Calculated properties

crystal	space group	theory	energy of the lowest-lying other structure found minus that of the crystal (machine-learning interatomic potential at its own optimised geometries) [meV per atom]
RaN6	C2/c	the learned potential PET-MAD	-125